First-principles data

formula, symmetry, functional, result
Ca2GeSe3, #71, HSE06 + SOC, intrinsic σ/τ at 900 K 0.00035 ×10¹⁸ per Ω m s
Sb2TeSe2, #166, HSE06 + SOC, intrinsic electrical conductivity in the a direction divided by the relaxation time at 300 K 7.8e-05 ×10¹⁸ per Ω m s; intrinsic electrical conductivity in the a direction divided by the relaxation time at 900 K 0.50 ×10¹⁸ per Ω m s; undoped electrical conductivity over relaxation time along the c axis at 900 K 0.20 ×10¹⁸ per Ω m s